Simulation summary

| crystal | space group | theory | result |
|---|---|---|---|
| Y$_{5}$Zn$_{2}$Te$_{2}$ | Cmce | r2SCAN+rVV10 | elastic constant (C44) 36.2 GPa; elastic constant (C55) 39.2 GPa; elastic constant (C66) 25.8 GPa |
| Ag$_{2}$PdO$_{2}$ | Immm | r2SCAN | elastic constant (C11) 185 GPa; elastic constant (C12) 79.3 GPa; elastic constant (C13) 57.9 GPa; elastic constant (C22) 228 GPa; elastic constant (C23) 95.5 GPa; elastic constant (C33) 123 GPa |